Computed values

| compound | symmetry | case | method | remark | result |
|---|---|---|---|---|---|
| (110)-oriented tetragonal Sc₅Ag₄In surface | P4/mmm | film thickness 9.6 Å | PBEsol | - | work function 3.74 eV |
| tetragonal Ag₈P | I4/mmm | - | r2SCAN | - | mean interband ε2 from 800 to 2500 nm 54 |
| Hf3ZrN4 | Pm-3m | - | r2SCAN | - | formation energy -1.99 eV per atom |
| TaSnSe2 | P-6m2 | -1.5% uniaxial strain along [1-100] | PBEsol | - | volume 22.7 Å³ per atom |
| monoclinic InGaZnO₄ | P2/m | Mg–N defect pair (Mg_Zn–N_O), modeled as an ordered alloy | HSE06 | - | net spin moment (charge 0) 1 μB; net spin moment (charge -1) 0 μB |
| MgAl2SiN4 | I-42m | neutral N vacancy, N-rich | r2SCAN | - | unrelaxed formation energy 6.28 eV; change of net moment 1 μB |
| orthorhombic Sc₄SiSe₂S | Pmmm | - | HSE06 | - | calculated band gap 0.00 eV |
| orthorhombic CrGa₄ | Pnnm | u: 6.2, j: 0.76, double counting: fixed, bands: pbesol, kelvin: 600 | PBEsol+DMFT at 600 K with U = 6.2 eV, J = 0.76 eV and a fixed double counting | - | magnetic ions' share of the states at the poorer edge of the gap by DMFT, taken as 0 if there is no gap or a wide band sets it 0.00 % |
| cubic ordered FrBr₀.₇₅Cl₀.₂₅ | Pm3̄m | - | r2SCAN+rVV10 shifted to the HSE06 gap | - | onset of direct absorption at 10 per μm 6.04 eV; direct absorption at 589 nm 0.00 per μm; efficiency of an ideal solar cell 0.5 μm thick by direct absorption 0.0 % |
| Li4Ce3Ge4 | Immm | (011) surface, ending in LiCe over Ge | r2SCAN | - | tensile surface stress averaged over directions 0.7 N/m |
| cubic BaSrAuAs | F4̄3m | - | M06-2X | - | calculated band gap 2.73 eV |
| hexagonal ScNi₅ | P6/mmm | - | r2SCAN with spin–orbit coupling | - | magnetic anisotropy constant 0.27 MJ/m³; magnetic anisotropy energy 0.026 meV per magnetic atom; magnetic anisotropy field 2.4 T; magnetic hardness parameter 2.07; bound on the energy product 16 kJ/m³; spin magnetisation 0.28 T |
| monoclinic ordered W₀.₂₅Mo₀.₇₅S₀.₅Te₁.₅ | Cm | neutral S vacancy (V_S) (next to 3 Mo), relative to the pure elements, supercell of 24 atoms | r2SCAN+rVV10 | - | formation energy 3.75 eV |
| orthorhombic HgBeSe₂ | Pna2₁ | F-for-Se substitution (F_Se), Wyckoff site 4a, x = 0.05, y = 0.6, z = 0.67 | r2SCAN with HSE06 band edges | - | transition level above valence band (+1/-1) 1.20 eV; transition level below conduction band (+1/-1) 0.72 eV |
| pyrochlore La2Hf2O7 | Fd-3m | - | r2SCAN | - | strain at the best match to Si(111) that keeps its symmetry 1.1 %; smallest cell that fits Si(111) within 2% 51 Å²; strain at the best simple match to Si(111) that keeps its symmetry 1.1 %; strain at the best simple match to Si(111) 1.1 % |
| cubic LaInF₆ | Fm3̄m | - | HSE06 | - | volume 21.4 Å³ per atom |
| V12ZnGe3 | Pmmm | - | r2SCAN | - | field gradient Vzz (Zn) 1.09 ×10²¹ V/m²; field gradient's asymmetry (Zn) 0.84; quadrupole coupling size (Zn) 3.21 MHz; highest NQR line (Zn) 0.872 MHz |
| monoclinic Ca₂Si₅N₈ | Cc | at T = 300 K | r2SCAN | - | lattice thermal conductivity (a) 7.1 W/(m K); lattice thermal conductivity (b) 4.5 W/(m K); lattice thermal conductivity (c) 7.4 W/(m K) |
| monoclinic Dy₄Te₃S₄ | C2/m | - | r2SCAN+rVV10 | - | shear modulus 28.5 GPa; Young's modulus 73.6 GPa; Poisson ratio 0.29; density 6.43 g/cm³; hydrostatic bulk modulus 58.4 GPa; universal anisotropy index 0.59 |
| monoclinic Na₂AgPaSe₄ | P2/m | - | r2SCAN+rVV10 | - | energy above hull 37 meV/atom; cohesive energy 4.11 eV/atom; density 5.96 g/cm³; formation energy with spin-orbit coupling -1.233 eV/atom |
| TlSmTe2 | R-3m | at 300 K | r2SCAN+rVV10 | - | lattice thermal conductivity within one 100 nm grain (a) 1.1 W/(m K); lattice thermal conductivity within one 100 nm grain (b) 1.1 W/(m K); lattice thermal conductivity within one 100 nm grain (c) 0.77 W/(m K) |
| cubic Ti₃ON₃ | I4̄3m | - | r2SCAN | - | formation energy -2.08 eV per atom |
| tetragonal Y₂ScZrO | P4/mmm | - | r2SCAN | - | interband ε2 (3 eV) 9.8; interband ε2 (5 eV) 4.5 |
| tetragonal Zr₅TaGe₄ | P4/m | - | r2SCAN | - | bulk modulus 142 GPa |
| BaMnPF | P4/nmm | at 300 K | r2SCAN | - | lattice thermal conductivity within one 100 nm grain (a) 5.4 W/(m K); lattice thermal conductivity within one 100 nm grain (b) 5.4 W/(m K); lattice thermal conductivity within one 100 nm grain (c) 2.2 W/(m K) |
| orthorhombic Sr₂ZrTe₄ | Pbam | - | r2SCAN+rVV10 | - | shear modulus 18.6 GPa; Young's modulus 48.0 GPa; Poisson ratio 0.29; density 5.28 g/cm³; hydrostatic bulk modulus 37.8 GPa; universal anisotropy index 0.54 |
| cubic La₃Sn | Pm3̄m | - | vdW-DF-C09 | - | density of states within about 0.4 eV of the Fermi level 1.113 states/eV per atom |
| Rb2CdF4 | I4/mmm | - | HSEsol | - | calculated smallest direct gap 6.895 eV |
| Sc4SbN2S | P-6m2 | - | r2SCAN | - | colour CIELAB (L*) 76; colour CIELAB (a*) 0.00; colour CIELAB (b*) 18; colour CIELAB (C*) 18 |
| tetragonal CuHg₂AlSe₄ | I4̄ | - | r2SCAN with spin–orbit coupling | The undoped crystal's own electrons and holes change the coefficient by 10 μV/K or more up to 10¹⁸ per cm³ at 300 K, up to 10¹⁹ at 600 K and up to 10²⁰ at 900 K, and the second set's often at heavier doping and lower temperature too. Those values, of which some even have their sign reversed, hang on the gap, and on giving electrons and holes the same relaxation time. r2SCAN usually makes a gap too narrow. HSE06 gives these bands a gap of 0.82 eV | undoped Seebeck coefficient with scattering by density of states (300 K) -167 μV/K; undoped Seebeck coefficient with scattering by density of states (600 K) -77 μV/K; undoped Seebeck coefficient with scattering by density of states (900 K) -53 μV/K |
| tetragonal NaSr₂LaTi₄O₁₂ | P4̄2m | - | r2SCAN with spin–orbit coupling | - | r2SCAN gap with the coupling 2.28 eV |
| Ca2Au3Si | Pmm2 | - | r2SCAN | - | elastic constant (C44) 25.0 GPa; elastic constant (C55) 27.7 GPa; elastic constant (C66) 30.6 GPa |